First-principles data

According to r2SCAN, Sr2Rh5Si4 (Fmmm) has a Sr 4d partial density of states at the Fermi level per eV per Sr atom of 0.36, a Rh 4d partial density of states at the Fermi level per eV per Rh atom of 0.43 and a Si 3p partial density of states at the Fermi level per eV per Si atom of 0.37.